According to HSE06, Al on Zr's site next to Si on Hf's site in HfZrO4 (Pc) (an ordered alloy) has a binding energy (positive if they attract) (Al_Zr(-1) + Si_Hf(+1) → Al_Zr–Si_Hf(0)) of 0.58 eV and a binding energy (positive if they attract) (Al_Zr(-1) + Si_Hf(0) → Al_Zr–Si_Hf(-1)) of 0.49 eV.